Al3Au2HfNiZr2 (Amm2) / r2SCAN meta-GGA / N_5d(EF) of Hf in states/(eV·Hf atom) 0.55 / N_4d(EF) of Zr in states/(eV·Zr atom) 0.62 / N_3d(EF) of Ni in states/(eV·Ni atom) 0.17 / N_5d(EF) of Au in states/(eV·Au atom) 0.087 / N_3p(EF) of Al in states/(eV·Al atom) 0.22
CuGaPt6 (Fm-3m) / r2SCAN meta-GGA / N_5d(EF) of Pt in states/(eV·Pt atom) 0.93 / N_3d(EF) of Cu in states/(eV·Cu atom) 0.57 / N_4s(EF) of Ga in states/(eV·Ga atom) 0.47 / N_4p(EF) of Ga in states/(eV·Ga atom) 0.10
CaLa3Ni8 (R3m) / r2SCAN meta-GGA / N_3d(EF) of Ca in states/(eV·Ca atom) 0.18 / N_5d(EF) of La in states/(eV·La atom) 0.36 / N_4f(EF) of La in states/(eV·La atom) 0.048 / N_3d(EF) of Ni in states/(eV·Ni atom) 0.47
Au7Sn (C2/m) / r2SCAN meta-GGA / N_5d(EF) of Au in states/(eV·Au atom) 0.089 / N_5s(EF) of Sn in states/(eV·Sn atom) 0.12 / N_5p(EF) of Sn in states/(eV·Sn atom) 0.46
rocksalt scandium arsenide (Fm-3m) / r2SCAN meta-GGA / N_3d(EF) of Sc in states/(eV·Sc atom) 0.13 / N_4s(EF) of As in states/(eV·As atom) 0.00 / N_4p(EF) of As in states/(eV·As atom) 0.074
Bi5In5Sn2 (C2/m) / r2SCAN+rVV10 / N_5s(EF) of In in states/(eV·In atom) 0.12 / N_5p(EF) of In in states/(eV·In atom) 0.33 / N_5s(EF) of Sn in states/(eV·Sn atom) 0.095 / N_5p(EF) of Sn in states/(eV·Sn atom) 0.41 / N_6s(EF) of Bi in states/(eV·Bi atom) 0.041 / N_6p(EF) of Bi in states/(eV·Bi atom) 0.54
Y4AgSeS2 (P2/m) / r2SCAN meta-GGA / N_4d(EF) of Ag in states/(eV·Ag atom) 0.049 / N_4d(EF) of Y in states/(eV·Y atom) 0.93 / N_4p(EF) of Se in states/(eV·Se atom) 0.10 / N_3p(EF) of S in states/(eV·S atom) 0.10
Ca2NiRuSn4 (Amm2) / r2SCAN meta-GGA / N_3d(EF) of Ca in states/(eV·Ca atom) 0.23 / N_3d(EF) of Ni in states/(eV·Ni atom) 0.34 / N_4d(EF) of Ru in states/(eV·Ru atom) 0.72 / N_5s(EF) of Sn in states/(eV·Sn atom) 0.045 / N_5p(EF) of Sn in states/(eV·Sn atom) 0.26
Ba8Ca3Nb5O24 (I4/mmm) / r2SCAN meta-GGA / N_5d(EF) of Ba in states/(eV·Ba atom) 0.026 / N_3d(EF) of Ca in states/(eV·Ca atom) 0.019 / N_4d(EF) of Nb in states/(eV·Nb atom) 0.005 / N_2p(EF) of O in states/(eV·O atom) 0.39
AsNi8Zn2 (Immm) / r2SCAN meta-GGA / N_3d(EF) of Ni in states/(eV·Ni atom) 0.89 / N_3d(EF) of Zn in states/(eV·Zn atom) 0.015 / N_4s(EF) of As in states/(eV·As atom) 0.027 / N_4p(EF) of As in states/(eV·As atom) 0.28
Ga3MgNi2 (Cmcm) / r2SCAN meta-GGA / N_3d(EF) of Ni in states/(eV·Ni atom) 0.47 / N_4s(EF) of Ga in states/(eV·Ga atom) 0.065 / N_4p(EF) of Ga in states/(eV·Ga atom) 0.34
AsFeZr (I4/mmm) / r2SCAN meta-GGA / N_4d(EF) of Zr in states/(eV·Zr atom) 0.55 / N_3d(EF) of Fe in states/(eV·Fe atom) 0.42 / N_4s(EF) of As in states/(eV·As atom) 0.011 / N_4p(EF) of As in states/(eV·As atom) 0.090
AuCa2Ge3 (Fddd) / r2SCAN meta-GGA / N_3d(EF) of Ca in states/(eV·Ca atom) 0.17 / N_5d(EF) of Au in states/(eV·Au atom) 0.029 / N_4s(EF) of Ge in states/(eV·Ge atom) 0.004 / N_4p(EF) of Ge in states/(eV·Ge atom) 0.14
Ac2InNi2 (Cmmm) / r2SCAN meta-GGA / N_6d(EF) of Ac in states/(eV·Ac atom) 0.57 / N_5f(EF) of Ac in states/(eV·Ac atom) 0.12 / N_3d(EF) of Ni in states/(eV·Ni atom) 0.46 / N_5s(EF) of In in states/(eV·In atom) 0.037 / N_5p(EF) of In in states/(eV·In atom) 0.53
GeIr3Y2 (P63/mmc) / r2SCAN meta-GGA / N_4d(EF) of Y in states/(eV·Y atom) 0.39 / N_5d(EF) of Ir in states/(eV·Ir atom) 0.62 / N_4s(EF) of Ge in states/(eV·Ge atom) 0.085 / N_4p(EF) of Ge in states/(eV·Ge atom) 0.41
Co4Ti2Zr3 (C2/m) / r2SCAN meta-GGA / N_4d(EF) of Zr in states/(eV·Zr atom) 0.71 / N_3d(EF) of Ti in states/(eV·Ti atom) 0.61 / N_3d(EF) of Co in states/(eV·Co atom) 0.48
Al4CoIrNi2 (R-3m) / r2SCAN meta-GGA / N_3d(EF) of Co in states/(eV·Co atom) 0.41 / N_3d(EF) of Ni in states/(eV·Ni atom) 0.50 / N_5d(EF) of Ir in states/(eV·Ir atom) 0.48 / N_3p(EF) of Al in states/(eV·Al atom) 0.15
Fe7Zr2 (C2/m) / r2SCAN meta-GGA / N_4d(EF) of Zr in states/(eV·Zr atom) 0.54 / N_3d(EF) of Fe in states/(eV·Fe atom) 0.45
BFe2Pt6 (Fm-3m) / r2SCAN meta-GGA / N_3d(EF) of Fe in states/(eV·Fe atom) 0.79 / N_5d(EF) of Pt in states/(eV·Pt atom) 0.13 / N_2p(EF) of B in states/(eV·B atom) 0.057
CaAu4Zn6 (P-6m2) / r2SCAN meta-GGA / N_3d(EF) of Ca in states/(eV·Ca atom) 0.49 / N_5d(EF) of Au in states/(eV·Au atom) 0.061 / N_3d(EF) of Zn in states/(eV·Zn atom) 0.006
CoPd3Zn4 (P4/mmm) / r2SCAN meta-GGA / N_3d(EF) of Co in states/(eV·Co atom) 0.46 / N_4d(EF) of Pd in states/(eV·Pd atom) 0.13 / N_3d(EF) of Zn in states/(eV·Zn atom) 0.008
AgMg5Zn4 (P4/mmm) / r2SCAN meta-GGA / N_4d(EF) of Ag in states/(eV·Ag atom) 0.025 / N_3d(EF) of Zn in states/(eV·Zn atom) 0.004
SnZr5 (P-62m) / r2SCAN meta-GGA / N_4d(EF) of Zr in states/(eV·Zr atom) 1.13 / N_5s(EF) of Sn in states/(eV·Sn atom) 0.033 / N_5p(EF) of Sn in states/(eV·Sn atom) 0.36
YNi5Sb3 (Cmcm) / r2SCAN meta-GGA / N_4d(EF) of Y in states/(eV·Y atom) 0.55 / N_3d(EF) of Ni in states/(eV·Ni atom) 0.60 / N_5s(EF) of Sb in states/(eV·Sb atom) 0.044 / N_5p(EF) of Sb in states/(eV·Sb atom) 0.36
Ag7Al2 (P-3m1) / r2SCAN meta-GGA / N_4d(EF) of Ag in states/(eV·Ag atom) 0.052 / N_3p(EF) of Al in states/(eV·Al atom) 0.53
SiTiZn2 (P4/mmm) / r2SCAN meta-GGA / N_3d(EF) of Ti in states/(eV·Ti atom) 0.73 / N_3d(EF) of Zn in states/(eV·Zn atom) 0.009 / N_3p(EF) of Si in states/(eV·Si atom) 0.097
BiPd2Rh (P4/mmm) / r2SCAN meta-GGA / N_4d(EF) of Rh in states/(eV·Rh atom) 0.65 / N_4d(EF) of Pd in states/(eV·Pd atom) 0.27 / N_6s(EF) of Bi in states/(eV·Bi atom) 0.022 / N_6p(EF) of Bi in states/(eV·Bi atom) 0.12
AuS3Se2Y6 (C2/m) / r2SCAN meta-GGA / N_4d(EF) of Y in states/(eV·Y atom) 0.56 / N_5d(EF) of Au in states/(eV·Au atom) 0.050 / N_4p(EF) of Se in states/(eV·Se atom) 0.059 / N_3p(EF) of S in states/(eV·S atom) 0.073
In2La3Sc (Ibam) / r2SCAN meta-GGA / N_5d(EF) of La in states/(eV·La atom) 0.60 / N_4f(EF) of La in states/(eV·La atom) 0.064 / N_3d(EF) of Sc in states/(eV·Sc atom) 0.53 / N_5s(EF) of In in states/(eV·In atom) 0.015 / N_5p(EF) of In in states/(eV·In atom) 0.36
AgPtAsO6 (P-31c) / r2SCAN meta-GGA / N_4d(EF) of Ag in states/(eV·Ag atom) 0.67 / N_5d(EF) of Pt in states/(eV·Pt atom) 0.35 / N_4s(EF) of As in states/(eV·As atom) 0.005 / N_4p(EF) of As in states/(eV·As atom) 0.022 / N_2p(EF) of O in states/(eV·O atom) 0.23
Ca2Cu2Pt (Immm) / r2SCAN meta-GGA / N_3d(EF) of Ca in states/(eV·Ca atom) 0.39 / N_5d(EF) of Pt in states/(eV·Pt atom) 0.22 / N_3d(EF) of Cu in states/(eV·Cu atom) 0.088
SrYNi2Ge4 (Amm2) / r2SCAN meta-GGA / N_4d(EF) of Sr in states/(eV·Sr atom) 0.25 / N_4d(EF) of Y in states/(eV·Y atom) 0.46 / N_3d(EF) of Ni in states/(eV·Ni atom) 0.48 / N_4s(EF) of Ge in states/(eV·Ge atom) 0.047 / N_4p(EF) of Ge in states/(eV·Ge atom) 0.24